Simulation summary

[r2SCAN] amorphous La2Si2O7, Re on Si's site, mean over sites, Fermi level at the valence band's top, against hcp Re and Si (remark: the same calculation in HSE06 failed its lab check; a learned potential made the glass): formation energy (charge +3) = 0.65 eV, formation energy (charge +2) = 1.66 eV, formation energy (charge +1) = 3.57 eV, formation energy (charge 0) = 6.03 eV, formation energy (charge -1) = 9.18 eV